r²SCAN+rVV10 gives Pt substituting for Cu in ZrCuGe (P4/nmm) (1 in 8) an energy of substitution of -0.85 eV.
r2SCAN meta-GGA predicts that Mg4Sc5 (I4/mmm, #139) has a product of resistivity and electron mean free path along the least favourable axis of 26.9 ×10⁻¹⁶ Ω m².